With PBEsol, we obtain for Mn2Ge2STe3 (space group R3m) (remark: not the ground state; doubtful) a DOS near EF (about ±0.2 eV) of 0.349 states/eV per atom.